DFT results

GdSI in Pmmn was studied in r²SCAN+rVV10, where its mean energy of the filled iodine 5p states measured from the valence band edge equals -1.13 eV.
Within r²SCAN+U, ScCuAgCl₆ in C2/c is found to have a mean energy of the filled chlorine 3p states measured from the valence band edge of -2.61 eV.
CaPbMnBr6 in P-31c was studied in r²SCAN+U+rVV10, where its mean energy of the filled bromine 4p states measured from the valence band edge equals -1.76 eV.
Pa₃Ba₄LiS₁₂ in Im3̄m was studied in r²SCAN+rVV10, where its mean energy of the filled sulfur 3p states measured from the valence band edge equals -1.91 eV.